CaHg3 (space group P63/mmc) by r2SCAN => volume of the conventional unit cell (Z = 2) 196.4 Å³, volume per atom 24.55 Å³
Y2TaNbO8 (space group P1) by MACE-MPA-0 (machine-learned potential) => cell volume 148.8 Å³, number of formula units Z 1, volume per atom 12.40 Å³
ordered Cs0.75Rb0.25Cl (space group #229) by vdW-DF-cx => unit cell volume (16 atoms) 508.9 Å³, volume per atom 31.81 Å³
CeSn3 (space group #221) by revPBE+D3 => volume of the unit cell (Z = 1) 99.16 Å³